Compound, Symmetry, System, Method, Remark, Result, expt.
PbCa2S3, "P-3m1, trigonal", -, PET-MAD-S 1.6 (machine-learned potential), -, "lowest ω_opt(Γ) (< 0 if imaginary) 59.35 1/cm; lattice thermal conductivity at 300 K, averaged over x, y and z 2.914 W/m·K; κL perpendicular to c at 300 K 3.334 W/m·K; κL along the c axis at 300 K 2.075 W/m·K; mean κ_lat of the monoisotopic crystal at T = 300 K 2.936 W/m·K", -
BaSrPtBr, P21/m, on the lattice of BaSrPtI, HSE06, -, lowest ω_opt(Γ) (< 0 if imaginary) 22.92 1/cm, -
KMg4P3, R-3m, -, PBEsol, -, lowest ω_opt(Γ) (< 0 if imaginary) 94.45 1/cm; mean electronic dielectric constant ε∞ 6.919; zero-frequency electronic refractive index (directional average) 2.631, -
LiKO, "I4/mmm, tetragonal", -, MACE-MPA-0 (machine-learned potential), -, lowest ω_opt(Γ) (< 0 if imaginary) 62.09 1/cm, -
BaMgAl, I4/mmm, "+2% uniaxial strain along [110], other dimensions held", PET-OMAD-S (machine-learned potential), -, lowest ω_opt(Γ) (< 0 if imaginary) 63.21 1/cm, -
cubic SrTiO3, Pm-3m, -, r2SCAN, doubtful: two programs disagree under PBEsol, lowest ω_opt(Γ) (< 0 if imaginary) -84.38 1/cm, -
Pb2MgS2Se, "Immm, orthorhombic", -, PBEsol, -, lowest ω_opt(Γ) (< 0 if imaginary) 55.61 1/cm, -
MgZr3C, Pm-3m, -, LDA, -, lowest ω_opt(Γ) (< 0 if imaginary) 173.8 1/cm, -
antifluorite lithium telluride, "Fm-3m, cubic", under biaxial strain of -1% in the (001) plane, SevenNet-0 (machine-learned potential), -, lowest ω_opt(Γ) (< 0 if imaginary) 213.7 1/cm, -
MgHg6Se5Te2, R3m, -, SevenNet-l3i5 (machine-learned potential), -, lowest ω_opt(Γ) (< 0 if imaginary) 13.74 1/cm, -
A15 IrV3, -, -1.5% strain applied along the [001] axis, PBEsol, -, lowest ω_opt(Γ) (< 0 if imaginary) 136.2 1/cm, -
HgMg4S5, "R3m, rhombohedral", -, r2SCAN, -, "lowest ω_opt(Γ) (< 0 if imaginary) 27.28 1/cm; lattice thermal conductivity at 300 K, averaged over x, y and z 6.134 W/m·K; κL perpendicular to c at 300 K 8.723 W/m·K; mean κ_lat of the monoisotopic crystal at T = 300 K 6.352 W/m·K", -
TiAuAgLi2S4, "I222, orthorhombic", -, PBEsol, -, lowest ω_opt(Γ) (< 0 if imaginary) 26.87 1/cm; mean electronic dielectric constant ε∞ 6.423; zero-frequency electronic refractive index (directional average) 2.534, -
cubic calcium metasilicate perovskite, -, under biaxial strain of +1.5% in the (110) plane, r2SCAN, -, lowest ω_opt(Γ) (< 0 if imaginary) 204.1 1/cm; mean electronic dielectric constant ε∞ 3.562; zero-frequency electronic refractive index (directional average) 1.887, "unstrained CaSiO3 (wollastonite, P-1): refractive index = 1.632 (at 589 nm, single listed value)"
Pt2YSi2, "I4/mmm, tetragonal", -, PET-OMat-S (machine-learned potential), -, lowest ω_opt(Γ) (< 0 if imaginary) 49.36 1/cm, -
SnCuCl3, "Pm, monoclinic", -, MACE-MPA-0 (machine-learned potential), -, lowest ω_opt(Γ) (< 0 if imaginary) 16.60 1/cm, -